Computed values

CuAlTeS [Cc]
functional: r2SCAN + spin-orbit coupling
undoped electrical conductivity over relaxation time at 900 K: 9.7e-05 ×10¹⁸ per Ω m s

Li2In2GeS6 [Cc]
functional: r²SCAN
ε∞: 4.79
ionic dielectric constant: 4.22
RI: 2.19
birefringence magnitude: 0.147
normal-incidence reflectance below the band gap: 0.139
electronic polarizability: 33.7 Å³ per formula unit